## ReNi5Al (P4/mmm, #123), on the lattice of MnNi5Al
PET-OMat-S (machine-learned potential) results
C44: 104.4 GPa
Hill-averaged Poisson ratio: 0.344
longitudinal sound velocity v_l (polycrystalline): 5.403 km s⁻¹
transverse acoustic velocity v_T in polycrystalline form: 2.634 km s⁻¹
θ_D from elastic constants: 382.9 K

## ordered Hg0.5Cd0.5S0.5Te0.25Se0.25 (R3m, #160), 1 + 1 superlattice
MACE-MPA-0 (machine-learned potential) results
C44: 11.03 GPa
max. Γ phonon freq. (computed cell): 246.8 1/cm
Hill-averaged Poisson ratio: 0.355
longitudinal sound velocity v_l (polycrystalline): 3.053 km s⁻¹
transverse acoustic velocity v_T in polycrystalline form: 1.448 km s⁻¹
θ_D from elastic constants: 155.7 K

## CaSbAsO6 (P312, #149)
MACE-MPA-0 (machine-learned potential) results
C44: 42.86 GPa
Hill-averaged Poisson ratio: 0.278
longitudinal sound velocity v_l (polycrystalline): 6.230 km s⁻¹
transverse acoustic velocity v_T in polycrystalline form: 3.455 km s⁻¹
θ_D from elastic constants: 488.5 K

## Cu6AuSn (P-6m2, #187)
SevenNet-l3i5 (machine-learned potential) results
C44: 29.49 GPa
Hill-averaged Poisson ratio: 0.412
longitudinal sound velocity v_l (polycrystalline): 3.959 km s⁻¹
transverse acoustic velocity v_T in polycrystalline form: 1.532 km s⁻¹
θ_D from elastic constants: 214.9 K

## CuCd2InS4 (I-42m, #121)
DFT-PBEsol results
C44: 31.19 GPa
Hill-averaged Poisson ratio: 0.358
longitudinal sound velocity v_l (polycrystalline): 4.474 km s⁻¹
transverse acoustic velocity v_T in polycrystalline form: 2.102 km s⁻¹
θ_D from elastic constants: 249.0 K

## CaSc2Ni (P4/mmm, #123)
MACE-MPA-0 (machine-learned potential) results
C44: 22.18 GPa
Hill-averaged Poisson ratio: 0.286
longitudinal sound velocity v_l (polycrystalline): 4.952 km s⁻¹
transverse acoustic velocity v_T in polycrystalline form: 2.710 km s⁻¹
θ_D from elastic constants: 314.3 K

## ScPtAu2 (P4/mmm, #123)
SevenNet-0 (machine-learned potential) results
C44: 21.75 GPa
Hill-averaged Poisson ratio: 0.423
longitudinal sound velocity v_l (polycrystalline): 3.399 km s⁻¹
transverse acoustic velocity v_T in polycrystalline form: 1.242 km s⁻¹
θ_D from elastic constants: 161.9 K

## Mg3PN3 (P6_3/mmc, #194), on the lattice of Mg3BN3
DFT-PBEsol results
C44: 86.30 GPa
Hill-averaged Poisson ratio: 0.345
longitudinal sound velocity v_l (polycrystalline): 7.979 km s⁻¹
transverse acoustic velocity v_T in polycrystalline form: 3.879 km s⁻¹
θ_D from elastic constants: 560.8 K